Simulation summary

With PET-OMat (a learned potential that was trained on PBE), at its own relaxed structure and not DFT's, we obtain for tin(IV) fluoride (I4/mmm, #139) a volume of the unit cell (10 atoms) of 148.7 Å³.
Calculations on WMoO₄ (P4̄2₁m, #113) with r2SCAN yield a unit cell volume (12 atoms) of 133.2 Å³.
Calculations on HfTaNbN₃ (Cm, #8) with PBE yield a cell volume of 264.7 Å³ and a number of formula units Z of 4.
With PBEsol, we obtain for Ti₂CO (I4₁/amd, #141) a volume of the conventional unit cell (Z = 4) of 155.8 Å³ and a volume per atom of 9.735 Å³.
Calculations on CsCu₂I₃ (Cmcm, #63) with BLYP (remark: it relaxed far from the starting structure) yield a cell volume of 1038 Å³ and a number of atoms in the cell of 24.
With r2SCAN+rVV10, we obtain for V3Pt5 (P4/mmm) a unit cell volume of 113.5 Å³ and a number of atoms in the cell of 8.
With r2SCAN, we obtain for Cs2Li2WAs2Se2 (P2/c) a conventional cell volume (Z = 2) of 556.2 Å³.
Calculations on magnesium hexafluorostannate (P4/mmm, #123) with PET-MAD-S 1.6+D3(BJ) (machine-learned potential) yield a cell volume V of 127.8 Å³ and a number of atoms in the cell of 8.